Calculated properties

When rhombohedral AlSbO3S (space group R-3) is calculated with r2SCAN+rVV10, the ρ_calc is 3.52 g/cm³, the signed distance to the hull of all other phases (positive above) is 215 meV atom⁻¹ and the cohesive energy (E_coh) is 4.86 eV per atom. We ran r²SCAN on monoclinic hafnium zirconium oxide HfZr4O (space group C2/c) and found that its shear modulus is 60 GPa and its Young modulus is 156 GPa. We ran r²SCAN on Fe3Ni12Cu (space group P4/mmm) and found that its mean Bader effective charge Q_B of Fe is 0.52 e, its mean Bader effective charge Q_B of Ni is -0.13 e and its mean Bader effective charge Q_B of Cu is 0.03 e. We ran r2SCAN+rVV10 on the cubic Al (100)/monoclinic Ca3WO6 (001) interface and found that its shortest nearest-neighbor distance across the interface is 1.78 angstrom and its interface dipole is 2.65 eV. We ran r²SCAN on Sc3Ag (space group Imma) and found that its ε_2^inter(0.5 eV) is 40, its ε_2^inter(0.75 eV) is 44, its ε_2^inter(1 eV) is 32, its ε_2^inter(1.25 eV) is 28, its ε_2^inter(1.5 eV) is 26 and its ε_2^inter(2 eV) is 16. We ran r²SCAN on Y2RhAu (space group P4/mmm) and found that its lightness in the CIE L*a*b* color space is 71, its CIELAB red-green coordinate a* is -1, its b* (CIELAB color) is 9 and its chroma (C*_ab) is 9. We ran HSE06 on triclinic potassium hafnium chloride KHfCl14 (space group P1) and found that its computed band gap is 1.20 eV. We ran r2SCAN+rVV10 on CsTlAsH (space group P3m1) and found that its ab-plane hole mass is 0.75 m₀ and its m*_h,∥c is 1.5 m₀. When the cubic Ti3AlC (111)/orthorhombic CsS (010) interface is calculated with r2SCAN+rVV10 (remark: this method failed a lab check: work of separation), the ideal work of separation is 1.55 J/m². When rhombohedral ZnInPSe (space group R3m) is calculated with r2SCAN+rVV10, the total magnetic moment per atom is 0.00 μB/atom. When BaWF6 (space group C2/m) is calculated with HSE06, the computed smallest direct gap is 2.18 eV. When trigonal tin scandium selenide SnSc4Se7 (space group P-3m1) is calculated with LDA, the cell volume per atom is 23.1 Å³ per atom. When MgCu5In2 (space group P4/mmm) is calculated with r²SCAN, the λ at the reflectance dip is 650 nm and the reflectance at the dip is 39 %. When trigonal cesium lithium cobalt iodide Cs2LiCoI6 (space group P-3m1) is calculated with WC, the enthalpy of formation is -1.32 eV per atom. When ZrPb3O8 (space group C222) is calculated with PBEsol, the enthalpy of formation is -1.46 eV per atom. We ran r2SCAN+rVV10 on orthorhombic barium indium aluminum selenide Ba2InAlSe5 (space group Cmc21) and found that its mean Bader effective charge Q_B of Ba is 1.45 e, its mean Bader effective charge Q_B of In is 1.22 e, its mean Bader effective charge Q_B of Al is 2.21 e and its mean Bader effective charge Q_B of Se is -1.27 e.